Calculated properties

PBEsol on HSE06 bands+SOC predicts that GaAl2PAs2 (space group No. 119) (under biaxial strain of +1.2% in the (001) plane) has an orientation-averaged electron mobility at 300 K of 373.4 cm²/(V s), an electron mobility at 300 K averaged over directions in the strained plane of 495.2 cm²/(V s), an electron mobility perpendicular to the strained plane at 300 K of 129.8 cm²/(V s), a directionally averaged hole mobility at 300 K of 216.0 cm²/(V s), an average μ_h in the strain plane at 300 K of 207.6 cm²/(V s) and a hole mobility perpendicular to the strained plane at 300 K of 232.7 cm²/(V s).
PBEsol on HSE06 bands+SOC gives MgIn2GeN4 (space group No. 82) an orientation-averaged electron mobility at 300 K of 1117 cm²/(V s), an electron mobility perpendicular to the c axis at 300 K of 1155 cm²/(V s), an electron mobility along the c axis at 300 K of 1042 cm²/(V s), a directionally averaged hole mobility at 300 K of 27.96 cm²/(V s), a hole drift mobility μ_p (⊥ c, T = 300 K) of 27.07 cm²/(V s) and a μ_h (∥ c, 300 K) of 29.74 cm²/(V s).
PBEsol on HSE06 bands+SOC predicts that MgCdS2 (magnesium cadmium sulfide) (space group No. 160) (under biaxial strain of -1.5% in the (0001) plane) has an orientation-averaged electron mobility at 300 K of 284.5 cm²/(V s), an electron mobility at 300 K averaged over directions in the strained plane of 280.5 cm²/(V s), an electron mobility perpendicular to the strained plane at 300 K of 292.5 cm²/(V s), a directionally averaged hole mobility at 300 K of 19.59 cm²/(V s), an average μ_h in the strain plane at 300 K of 26.80 cm²/(V s) and a hole mobility perpendicular to the strained plane at 300 K of 5.159 cm²/(V s).